Q: What does r²SCAN give for amorphous SiO₂/predominantly crystalline HfO₂ with an oxide layer of 50% lanthanum and 50% lutetium (remark: a learned potential made the glass)?
A: The threshold shift is -0.413 V, the added thickness is 2.692 Å and the energy per cation from its crystalline oxide is -0.187 eV.

Q: What does r²SCAN give for amorphous SiO₂/predominantly crystalline HfO₂ with an oxide layer of 75% uranium and 25% ytterbium (remark: a learned potential made the glass)?
A: The threshold shift is -0.079 V, the added thickness is 3.647 Å and the energy per cation from its crystalline oxide is 0.291 eV.

Q: What does r²SCAN give for the amorphous-SiO₂/mostly crystalline HfO₂ interface with an oxide layer of Ca and La in a 50:50 ratio at a dose of 3.6×10¹⁴ cations per cm² (remark: a learned potential made the glass; this method failed its lab check)?
A: The threshold shift is -0.350 V, the added thickness is 1.269 Å and the energy per cation from its crystalline oxide is -0.650 eV.

Task: estimate the r²SCAN result for amorphous SiO₂/predominantly crystalline HfO₂ with an oxide layer of 50% sodium and 50% zirconium (remark: a learned potential made the glass).
Answer: threshold shift -0.966 V, added thickness 2.120 Å and energy per cation from its crystalline oxide -0.503 eV